Formula & Symmetry & Method & Result \\
\hline
YIr₂GaSi & No. 129 & GGA-PBEsol & conventional cell volume (Z = 2) 168.7 Å³ \\
CuInTe₂ & No. 160 & r2SCAN meta-GGA & conventional cell volume (hexagonal axes) 363.4 Å³; number of atoms in the cell 12 \\
CoPtNi & No. 10 & GGA-PBE & conventional cell volume (6 atoms) 76.03 Å³ \\
Li₂PdH₄ & No. 139 & GGA-PBE & conventional cell volume (Z = 2) 132.7 Å³ \\